DFT results

compound	functional	remark	result	lab value
RbSmO₂ (101̄4) [R3̄m] on top of BP (110) [F4̄3m]	r²SCAN+rVV10	-	work of separation 0.359 J/m²; shortest distance across 3.01 Å; interface dipole -1.25 eV	-
F-43m CdS(110) on Fm-3m NaI(100)	r²SCAN+rVV10	-	work of separation 0.241 J/m²; shortest distance across 2.84 Å; interface dipole 0.348 eV	-
Ir₃Si₄ (100) [Pnma] on top of BaB₂Se₆ (001) [Cmce]	r²SCAN+rVV10	this method failed a lab check: work of separation	work of separation 1.14 J/m²	-
RuO₂ (100) [P4₂/mnm] on top of MoS₂ (0001) [P6₃/mmc]	r²SCAN+rVV10	this method failed a lab check: work of separation	work of separation 0.30 J/m²	-
P-3m1 La2O3(0001) on P-3m1 La2O2S(0001)	r²SCAN+rVV10	-	work of separation 2.14 J/m²; shortest distance across 2.39 Å; interface dipole -0.226 eV	-
K₂HgO₂ (001) [I4/mmm] on top of CdZnTe₂ (001) [P4̄m2] [zincblende (100)]	r²SCAN+rVV10	-	work of separation 0.43 J/m²; shortest distance across 1.87 Å; interface dipole -2.03 eV	-
CdZnTe₂ (112) [P4̄m2] [zincblende (110)] on top of Dy₂O₃ (110) [Ia3̄]	r²SCAN+rVV10	-	work of separation 0.59 J/m²; shortest distance across 1.98 Å; interface dipole 1.71 eV	-
MgB₉N (011̄5) [R3̄m] on top of CuGaSe₂ (103) [I4̄2d]	r²SCAN+rVV10	-	work of separation 2.41 J/m²; shortest distance across 2.04 Å; interface dipole -0.162 eV	-
Co₃O₄ (100) [Fd3̄m] on top of CaGeN₂ (001) [I4̄2d]	r²SCAN+rVV10	-	work of separation 2.84 J/m²; shortest distance across 1.75 Å; interface dipole 1.75 eV	-
Fm-3m Au(110) on Pm-3m RbAu(110)	r²SCAN+rVV10	this method failed a lab check: work of separation	work of separation 1.39 J/m²	-
P-4m2 InGaP2(100) [zincblende (110)] on I-42d CdSnP2(110)	r²SCAN+rVV10	-	work of separation 1.74 J/m²; shortest distance across 2.35 Å; interface dipole 0.19 eV	-
HfS₃ (001) [P2₁/m] on top of Al₂O₃ (011̄2) [R3̄c]	r²SCAN+rVV10	-	work of separation 0.396 J/m²; shortest distance across 2.91 Å; interface dipole -0.490 eV	-
AlSb (110) [F4̄3m] on top of RbHoS₂ (101̄4) [R3̄m]	r²SCAN+rVV10	-	work of separation 0.50 J/m²; shortest distance across 2.36 Å; interface dipole 1.53 eV	-
In (001) [I4/mmm] on top of ZrC (100) [Fm3̄m]	r²SCAN+rVV10	-	work of separation 1.55 J/m²; shortest distance across 2.30 Å; contact potential -0.0530 eV	-
I4/mmm Cs2HgO2(001) on P4mm BaTiO3(100)	r²SCAN+rVV10	-	work of separation 0.656 J/m²; shortest distance across 1.82 Å; interface dipole -2.56 eV	-
GaN (112̄0) [P6₃mc] on top of MgNb₂O₆ (100) [Pbcn]	r²SCAN+rVV10	-	work of separation 1.51 J/m²; shortest distance across 2.01 Å; interface dipole 1.87 eV	-
SnO₂ (110) [P4₂/mnm] on top of Ca₄Sb₂O (001) [I4/mmm]	r²SCAN+rVV10	-	work of separation 1.18 J/m²; shortest distance across 2.22 Å; interface dipole 1.45 eV	-
TiSi₂ (111) [Fddd] on top of Au (100) [Fm3̄m], coincidence cell 2	r²SCAN+rVV10	-	work of separation 2.35 J/m²; shortest distance across 2.39 Å; contact potential -0.577 eV	-
interface between Cu (111) and zinc blende-type SiC (110)	r²SCAN+rVV10	this method failed its lab check	work of separation 2.82 J/m²; work of adhesion (at most twice the metal's surface energy) 2.82 J/m²; contact angle 59 degrees	Cu on SiC: work of adhesion = 0.898 J/m² (ceramic, 1408 K, liquid metal with 4.3 at% Si, reaction-bonded SiC, sessile drop contact angle)
R-3m MgAl2Se4(0001) on P63mc CdBr2(0001) [4H polytype]	r²SCAN+rVV10	-	work of separation 0.22 J/m²; shortest distance across 3.93 Å; interface dipole 0.08 eV	-
P-31m BaSb2O6(11-20) on I4/mmm Ba2SnO4(001)	r²SCAN+rVV10	-	work of separation 0.91 J/m²; shortest distance across 1.92 Å; interface dipole 2.79 eV	-
I4/mmm In(110) on Fd-3m LaRu2(111), fit 4	r²SCAN+rVV10	-	work of separation 2.49 J/m²; shortest distance across 2.72 Å; contact potential 1.25 eV	-
P63/mcm Ti5Si3(0001) on R-3m Th3N4(0001)	r²SCAN+rVV10	this method failed a lab check: work of separation	work of separation 2.13 J/m²	-
Se (101̄0) [P3₁21] on top of Si (110) [Fd3̄m], coincidence cell 2	r²SCAN+rVV10	-	work of separation 1.48 J/m²; shortest distance across 2.23 Å; interface dipole -0.306 eV	-
Fm-3m CdF2(111) on C2/c MgGeO3(11-1)	r²SCAN+rVV10	-	work of separation 1.08 J/m²; shortest distance across 1.96 Å; interface dipole -0.356 eV	-
La₂BiO₂ (103) [I4/mmm] on top of Zn (0001) [P6₃/mmc], coincidence cell 2	r²SCAN+rVV10	-	work of separation 0.845 J/m²; shortest distance across 2.12 Å; contact potential -0.688 eV	-
CaMnO₃ (010) [Pnma] on top of TiO₂ (112) [I4₁/amd]	r²SCAN+rVV10	-	work of separation 1.94 J/m²; shortest distance across 1.81 Å; interface dipole -0.10 eV	-
MgCu₂ (110) [Fd3̄m] on top of BeS (110) [F4̄3m]	r²SCAN+rVV10	this method failed a lab check: work of separation	work of separation 0.999 J/m²	-
P-6m2 WN(0001) on R3m MoS2(0001)	r²SCAN+rVV10	this method failed a lab check: work of separation	work of separation 1.45 J/m²	-
Ga₃PO₇ (112̄0) [R3m] on top of Si (111) [Fd3̄m]	r²SCAN+rVV10	-	work of separation 2.44 J/m²; shortest distance across 1.72 Å; interface dipole -0.688 eV	-
V (110) [Im3̄m] on top of PdTe (101̄0) [P6₃/mmc]	r²SCAN+rVV10	-	work of separation 3.01 J/m²; shortest distance across 2.63 Å; contact potential 0.168 eV	-
Mg₄Ta₂O₉ (0001) [P3̄c1] on top of Ga₂O₃ (0001) [R3̄c]	r²SCAN+rVV10	-	work of separation 2.97 J/m²; shortest distance across 2.06 Å; interface dipole -2.80 eV	-